Computed values

According to r²SCAN+rVV10, Ca2NiAuN [#123] has a volume of the conventional unit cell of 88.12 Å³ and a number of formula units Z of 1.
According to PBE+D3(BJ), Ga4GeTe8 [#12] has a volume of the conventional unit cell (Z = 2) of 868.5 Å³.
At the r²SCAN+rVV10 level, CsTa3SnSb4 [P6/mmm] shows a cell volume (Z = 1) of 264.2 Å³.
At the rev-vdW-DF2 level, Ti2SeTe3 [P3m1] shows a conventional cell volume of 161.4 Å³ and a number of formula units Z of 1.
According to rSCAN, HfCuZn2 [#216] has a volume of the conventional unit cell (Z = 4) of 237.6 Å³.
According to vdW-DF-C09, Rb2YBiTe4 [#10] has a cell volume (8 atoms) of 297.0 Å³.
According to DFT (r2SCAN), CaMn4O8 [#8] has a cell volume V (26 atoms) of 283.1 Å³ and a volume per atom of 10.89 Å³.
At the DFT (PBEsol) level, FeCo [#187] shows a conventional cell volume (Z = 1) of 19.63 Å³.
According to DFT (PBEsol), RhSiS [P21/c] has a unit cell volume (12 atoms) of 182.9 Å³.
At the DFT (r2SCAN) level, VRuCoGa [P4mm] shows a unit cell volume (4 atoms) of 50.71 Å³.
According to DFT (r2SCAN), Ag5Al [#189] has a volume of the conventional unit cell (6 atoms) of 101.0 Å³.
According to DFT (r2SCAN), rock-salt VN [Fm-3m] has a unit cell volume (8 atoms) of 69.20 Å³.
At the EAM (force field) level, Ti3Fe5 [Im-3m] shows a conventional cell volume (Z = 2) of 213.2 Å³.
According to r²SCAN+U, Mn2O(PO4) [#58] has a cell volume of 419.8 Å³ and a number of atoms in the cell of 32.
According to DFT (r2SCAN), LaPdGeN [P4/nmm] has a unit cell volume of 140.5 Å³ and a number of atoms in the cell of 8.
According to PBE+D3(BJ), Mg2ZnSi3N6 [#8] has a unit-cell volume (Z = 2) of 255.9 Å³ and a volume per atom of 10.66 Å³.
At the HSE12s level, Zr4Ti2VBi [#38] shows a volume of the unit cell of 331.0 Å³ and a number of formula units Z of 2.
According to DFT (r2SCAN), AlB3P4 [#160] has a volume of the conventional unit cell (hexagonal axes, Z = 3) of 327.6 Å³.
At the DFT (r2SCAN) level, Mg5PdAu6 [#71] shows a unit-cell volume (24 atoms) of 410.9 Å³.
According to SCAN, InP has a volume of the conventional unit cell of 203.5 Å³ and a number of formula units Z of 4.
According to DFT (r2SCAN), RhPt3Bi4 [#10] has a unit-cell volume of 180.2 Å³ and a number of formula units Z of 1.
According to SCAN+rVV10, Fe2InS2 [#139] has a unit cell volume (Z = 2) of 169.0 Å³.
At the hybrid DFT (HSE06) level, RbBr2 [I4/mmm] shows a unit cell volume (12 atoms) of 529.6 Å³ and a volume per atom of 44.13 Å³.
According to MACE-MPA-0 (machine-learned potential), NaLiFe4O6 [P-3m1] has a unit cell volume of 128.1 Å³ and a number of atoms in the cell of 12.
At the PET-OMAD-S (machine-learned potential) level, LaInZnSn [#47] shows a conventional cell volume (Z = 1) of 96.92 Å³ and a volume per atom of 24.23 Å³.
At the DFT (r2SCAN) level, Sr2Ge3 [#63] shows a unit cell volume (20 atoms) of 547.6 Å³ and a volume per atom of 27.38 Å³.
At the DFT (r2SCAN) level, ThTa4O12 [#139] shows a unit cell volume (34 atoms) of 479.1 Å³ and a volume per atom of 14.09 Å³.
At the r²SCAN+rVV10 level, SrHg2In2 [#139] shows a unit cell volume (Z = 2) of 265.8 Å³.
At the MS0 level, GaAlBP3 [#8] shows a unit cell volume of 205.8 Å³ and a number of formula units Z of 2.
According to LAK, Rh2Al3 [#139] has a unit cell volume (Z = 2) of 140.4 Å³ and a volume per atom of 14.04 Å³.
According to DFT (PBE), anti-NiAs-type NbN has a unit cell volume of 43.63 Å³, a number of formula units Z of 2 and a volume per atom of 10.91 Å³.
At the PET-MAD-S 1.6 (machine-learned potential) level, NbWC2 [P-6m2] shows a conventional cell volume of 50.26 Å³ and a number of formula units Z of 1.